Cs3 Mn1 O3 [P-1]; PBEsol+U; wavenumber of the most intense infrared band: 483 cm-1; IR intensity of the most intense mode: 1064 km/mol; sum of IR intensities: 3297 km/mol; highest polar LO phonon frequency: 599 cm-1
SrIrO4 [C2/c]; PBEsol+U; wavenumber of the most intense infrared band: 545 cm-1; IR intensity of the most intense mode: 1340 km/mol; sum of IR intensities: 4249 km/mol; highest polar LO phonon frequency: 731 cm-1
SrNbAsO6 [P312]; r²SCAN; wavenumber of the most intense infrared band: 465 cm-1; IR intensity of the most intense mode: 3136 km/mol; sum of IR intensities: 8324 km/mol; highest polar LO phonon frequency: 732 cm-1